Calculated properties

GGA-PBEsol predicts that rhombohedral Cu₂MoBr₆ in R3̄, No. 148 has a total magnetic moment of 2.00 μB per formula unit.

r2SCAN+rVV10 gives tetragonal Cs₂BeMn₂Te₄ in P4₂/mcm, No. 132 a total spin moment of 0.00 μB per formula unit.

v2-sregTM gives hexagonal CrPt₃ in P6₃/mmc, No. 194 (remark: other calculations of this phase find no net moment) a total magnetic moment of 2.52 μB per formula unit.

r²SCAN predicts that Sr6TeO6F6 in R-3 has a net magnetic moment of 0.00 μB/formula unit.

GGA-PBE predicts that tetragonal Ba₂WMo₃P₄ in P4₂/mcm, No. 132 has a magnetic moment of 0.00 μB/formula unit.

r²SCAN gives orthorhombic KInF₄ in Cmc2₁, No. 36 a total spin moment of 0.00 μB/formula unit.

r²SCAN predicts that monoclinic NiRhS₄ in P2₁/c, No. 14 has a net moment per formula unit of 0.00 μB.

LDA gives tetragonal BaEuTi₂O₆ in I4̄2m, No. 121 (remark: another spin order may be lower) a net magnetic moment of 6.80 μB/formula unit.

r²SCAN gives tetragonal MgCdS₂ in P4̄m2, No. 115 a total spin moment of 0.00 μB/formula unit.

r2SCAN+U gives trigonal CsFe₃(SeO₃)₂F₆ in P3̄m1, No. 164 a net moment per formula unit of 5.00 μB.

r2SCAN+rVV10 predicts that orthorhombic Pb₃TcO₆ in Cmc2₁, No. 36 has a magnetic moment per formula unit of 0.00 μB.

HSE gives monoclinic ZnIn₂S₄ in P2/m, No. 10 a total magnetic moment per formula unit of 0.00 μB.